| Formula | Symmetry | Case | Theory | Result |
|---|---|---|---|---|
| Zr5Ti2Mo9Si2 (zirconium titanium molybdenum silicide) | P3m1 | - | PBE | net spin moment 0.0 Bohr magnetons per atom |
| B2 TiZn | Pm-3m | - | r2SCAN | heat of formation -0.2 eV/atom |
| Mo4SSe7 | R3m | 2D sheet, 1-layer slab | r2SCAN+D3(BJ) | cleavage energy Ecl 0.4 J/m² |
| ZrSCl6 | P-1 | - | an optimally tuned hybrid (PBE-based) | tuned fraction of short-range exact exchange 50.5 %; WF spread Ω for the orbital used to tune the hybrid 4.84 Å² |